DFT results

Within r²SCAN+U+rVV10, V3SeCl7 in P3m1 is found to have a volume of the conventional unit cell of 249.5 Å³ and a number of atoms in the cell of 11. Within PET-OMAD-S (machine-learned potential), monoclinic Sn<sub>4</sub>Pb<sub>2</sub>Te<sub>3</sub>Se<sub>3</sub> in C2/m is found to have a volume of the conventional unit cell of 705.3 Å³ and a number of formula units Z of 2. Within DFT-r2SCAN, rhombohedral La<sub>4</sub>Sb<sub>3</sub>S in R-3m is found to have a volume of the conventional unit cell (hexagonal axes, Z = 3) of 785.3 Å³ and a volume per atom of 32.72 Å³. Within DFT-r2SCAN, orthorhombic ZnBe<sub>2</sub>Zr<sub>2</sub> in Cmmm is found to have a volume of the conventional unit cell (Z = 2) of 154.8 Å³. orthorhombic SnRh<sub>2</sub>Sr<sub>2</sub> in Fdd2 was studied in DFT-r2SCAN, where its volume of the conventional unit cell equals 1002 Å³ and its number of atoms in the cell equals 40. Within PET-OMat-S+D3(BJ) (machine-learned potential), orthorhombic BiSI in Pnma (remark: doubtful: it relaxed to a cell whose proportions differ from the given one's by over 8%) is found to have a volume of the conventional unit cell (Z = 4) of 358.0 Å³ and a volume per atom of 29.83 Å³. Within r²SCAN+U, tetragonal Mn<sub>2</sub>NiSb<sub>2</sub>O<sub>10</sub> in P4<sub>2</sub>/mnm is found to have a volume of the conventional unit cell of 311.1 Å³, a number of formula units Z of 2 and a volume per atom of 10.37 Å³. Within DFT-r2SCAN, cubic Rh<sub>4</sub>Pt<sub>3</sub>SrO<sub>12</sub> in Im-3 is found to have a volume of the conventional unit cell of 438.8 Å³ and a number of atoms in the cell of 40. Within SevenNet-0 (machine-learned potential), rock-salt YbS in Fm-3m is found to have a volume of the conventional unit cell of 182.0 Å³ and a number of atoms in the cell of 8. tetragonal PdSr<sub>2</sub>O<sub>4</sub> in I4/mmm was studied in DFT-r2SCAN, where its volume of the conventional unit cell (Z = 2) equals 194.2 Å³. Ti3Sn in Fm-3m was studied in DFT-PBEsol, where its volume of the conventional unit cell (16 atoms) equals 276.8 Å³. HgSnF6 in R-3 was studied in DFT-r2SCAN, where its volume of the conventional unit cell (hexagonal axes, 24 atoms) equals 365.2 Å³ and its volume per atom equals 15.21 Å³. Within DFT-r2SCAN, hexagonal MnBaS<sub>3</sub> in P6<sub>3</sub>/mmc is found to have a volume of the conventional unit cell (10 atoms) of 223.4 Å³. Within LC-ωPBE, Ga6NP4As in R3 is found to have a volume of the conventional unit cell (hexagonal axes, 36 atoms) of 651.2 Å³. Within r²SCAN+D3(BJ), hexagonal TiTaSe<sub>4</sub> in P-6m2 is found to have a volume of the conventional unit cell (Z = 1) of 130.9 Å³ and a volume per atom of 21.81 Å³. Within HSE06+D3, hexagonal Li<sub>2</sub>Te in P6<sub>3</sub>/mmc is found to have a volume of the conventional unit cell (6 atoms) of 124.4 Å³. monoclinic TiPbO<sub>4</sub> in P2/c was studied in r²SCAN+rVV10, where its volume of the conventional unit cell (24 atoms) equals 285.6 Å³. TiWAs2 in Imm2 was studied in DFT-PBEsol, where its volume of the conventional unit cell equals 128.6 Å³ and its number of formula units Z equals 2. Within rev-vdW-DF2, hexagonal SbBN<sub>2</sub> in P-62m is found to have a volume of the conventional unit cell of 146.7 Å³, a number of formula units Z of 3 and a volume per atom of 12.23 Å³. Within optB86b-vdW, W2TcAsSe5 in Cm is found to have a volume of the conventional unit cell (18 atoms) of 364.0 Å³. tetragonal Zn<sub>4</sub>MgSe<sub>5</sub> in I-4 was studied in r²SCAN+D3(BJ)-ATM, where its volume of the conventional unit cell equals 462.8 Å³ and its number of formula units Z equals 2. Within DFT-PBE, In3Ga2As3Sb2 in R3m is found to have a volume of the conventional unit cell (hexagonal axes) of 896.0 Å³ and a number of atoms in the cell of 30. L10 HgPt was studied in MACE-MPA-0 (machine-learned potential), where its volume of the conventional unit cell (Z = 1) equals 36.19 Å³. C3H12GaN in R3m was studied in rVV10, where its volume of the conventional unit cell (hexagonal axes, Z = 3) equals 467.9 Å³.